Calculated properties

At the DFT-PBE level, KReO3 (potassium rhenium oxide) [Pm-3m] shows a unit-cell volume (Z = 1) of 60.35 Å³ and a volume per atom of 12.07 Å³.

At the r²SCAN+U+rVV10 level, TiW2O6 (titanium tungsten oxide) [P42/mnm] shows a unit cell volume of 201.4 Å³ and a number of formula units Z of 2.

According to DFT (r2SCAN), Ba24Zr5VO36 (barium zirconium vanadium oxide) [P-1] has a unit cell volume of 1202 Å³ and a number of formula units Z of 1.

At the DFT (r2SCAN) level, CaTaN2 (calcium tantalum nitride) [R-3m] shows a conventional cell volume (hexagonal axes, Z = 3) of 144.1 Å³.

According to PET-MAD-S 1.6 (machine-learned potential), Cs2SiH6 [Fm-3m] has a conventional cell volume (36 atoms) of 621.9 Å³.

According to DFT (r2SCAN), Pd5ZnIn2 [Pbam] has a volume of the unit cell (Z = 2) of 253.4 Å³.

According to DFT-PBEsol, ordered In0.75Ga0.25P0.5Sb0.5 [Pm] has a unit cell volume of 227.4 Å³ and a number of atoms in the cell of 8.

At the DFT-PBEsol level, YScLa2O6 (yttrium scandium lanthanum oxide) [P21/c] shows a cell volume V (Z = 2) of 280.3 Å³ and a volume per atom of 14.01 Å³.

At the MACE-MPA-0 (machine-learned potential) level, GeZr2SiO8 [Cmm2] shows a cell volume of 262.9 Å³ and a number of formula units Z of 2.

At the BEEF-vdW level, Ga7PSb6 [I-4m2] shows a cell volume V (Z = 2) of 814.6 Å³ and a volume per atom of 29.09 Å³.

At the PET-OMat-S (machine-learned potential) level, the Cu-Pt-Ni-Al compound Cu4PtNi2Al [R-3m] shows a volume of the conventional unit cell (hexagonal axes, Z = 3) of 295.3 Å³.

According to DFT (r2SCAN), Cu3Co3Se8 (copper cobalt selenide) [R-3m] has a volume of the unit cell (hexagonal axes) of 757.7 Å³ and a number of atoms in the cell of 42.

According to DFT (r2SCAN), the Hg-Ga compound Hg3Ga [Pm-3m] has a volume of the conventional unit cell of 96.04 Å³, a number of atoms in the cell of 4 and a volume per atom of 24.01 Å³.

At the hybrid DFT (HSE06) level, the Sr-Ir-Ga compound SrIr3Ga2 [P6/mmm] shows a unit cell volume of 106.0 Å³, a number of atoms in the cell of 6 and a volume per atom of 17.67 Å³.

According to PET-OMat-S (machine-learned potential), AlBaGeF [P4/nmm] has a volume of the unit cell (Z = 2) of 182.6 Å³.

According to HSE06+D3, rhombohedral arsenic tritelluride has a volume of the unit cell (hexagonal axes) of 411.2 Å³ and a number of atoms in the cell of 15.

At the DFT (r2SCAN) level, NaLaCu2Sb2 (sodium lanthanum copper antimonide) [P-6m2] shows a conventional cell volume of 149.9 Å³ and a number of atoms in the cell of 6.

According to DFT-PBEsol, the Pd-Cd compound PdCd2 [P-3m1] has a unit cell volume of 54.24 Å³, a number of atoms in the cell of 3 and a volume per atom of 18.08 Å³.

At the PET-OMat-S (machine-learned potential) level, the Ni-Cu-Al compound Ni2Cu4Al [R3m] shows a cell volume (hexagonal axes, Z = 3) of 249.4 Å³ and a volume per atom of 11.88 Å³.

At the r²SCAN+rVV10 level, the Ni-Ir-Co compound NiIr3Co4 [C222] shows a unit cell volume (16 atoms) of 194.6 Å³ and a volume per atom of 12.16 Å³.

At the hybrid DFT (HSE06) level, Ta12FeOsRu2 [Cm] shows a unit cell volume of 529.6 Å³, a number of atoms in the cell of 32 and a volume per atom of 16.55 Å³.

According to MACE-MPA-0 (machine-learned potential), CoNi3TaGe [P3m1] has a unit cell volume (6 atoms) of 74.34 Å³ and a volume per atom of 12.39 Å³.

According to DFT-PBE, the Mg-Y-Fe compound MgY2Fe2 [P4/mbm] has a cell volume V of 211.4 Å³ and a number of formula units Z of 2.

At the hybrid DFT (HSE06) level, Cd3HgSeS3 [Amm2] shows a cell volume (16 atoms) of 424.5 Å³.

At the DFT-PBE level, ScAlO3 [C2/m] shows a unit cell volume (20 atoms) of 213.4 Å³ and a volume per atom of 10.67 Å³.

At the DFT-PBEsol level, the Rh-Pt-In compound Rh2PtIn [P4/mmm] shows a unit cell volume of 60.81 Å³ and a number of formula units Z of 1.

According to DFT-PBEsol, PtZrP2 (platinum zirconium phosphide) [P4/nmm] has a conventional cell volume of 125.8 Å³ and a number of atoms in the cell of 8.

At the r²SCAN+rVV10 level, Li2PbCl6 (lithium lead chloride) [C2] shows a unit cell volume (Z = 2) of 421.6 Å³.

At the r²SCAN+rVV10 level, Ra2FrSbBr2 [P-3m1] shows a cell volume V (6 atoms) of 242.6 Å³ and a volume per atom of 40.43 Å³.

According to rev-vdW-DF2, HfSnS2Se2 [P-3m1] has a cell volume V of 143.1 Å³ and a number of formula units Z of 1.

According to DFT (LDA), TaNbN2 (tantalum niobium nitride) [C2/m] has a volume of the conventional unit cell of 167.0 Å³, a number of formula units Z of 4 and a volume per atom of 10.44 Å³.

At the DFT-PBEsol level, Sc3Sb2Te [P63/mmc] shows a volume of the unit cell (12 atoms) of 294.9 Å³.